ordered Mg0.2Cd0.4Hg0.4Se in C2/m
functional: DFT (LDA)
computed VBM–CBM gap: 0.00 eV

La3Ir2Pd2Sn4 in Immm
functional: DFT (r2SCAN)
ρλ along the worst axis: 33.5 ×10⁻¹⁶ Ω m²

NiCu0.25Mn0.75F6 in R-3, random solid solution
functional: r²SCAN+U
cell volume per atom: 11.4 Å3/atom

GeSbTe glass (atomic ratio Ge:Sb:Te = 36:6:58)
functional: a learned potential
mass density: 5.559 g/cm^3
total atom concentration: 31.154 atoms/nm³
⟨r⟩: 3.041

La5Cu4Zn in P4/mmm
functional: DFT (r2SCAN)
unscreened free-electron (Drude) plasma energy: 4.74 eV
minimum Drude plasma frequency over polarization directions: 4.32 eV
lowest plasmon excitation energy: 11.45 eV
−ε′/ε″ (633 nm): 0.13
solar absorptance of an opaque sample: 40 %
fraction of daylight transmitted by a 10-nm-thick film: 27 %

Ba2YB18 in P4/mmm
functional: DFT (r2SCAN)
remark: metallic, and in good metals electrons carry most of the heat
Pugh's ductility index (B/G): 1.32
longitudinal sound velocity: 8.82 km/s
shear sound velocity: 5.42 km/s
average speed of sound: 5.98 km/s
Debye temperature: 810 K
minimum lattice thermal conductivity: 2.3 W/(m·K)

MnCr2TeO8 in Cmmm
functional: r²SCAN+U
average spin moment per Mn atom including induced moments: 3 Bohr magnetons
average spin moment per Cr atom including induced moments: 3 Bohr magnetons

CrO(PO4) in Pnma
functional: r²SCAN+U
convex hull distance ΔE_hull: 32 meV atom⁻¹
ρ: 3.22 g/cm^3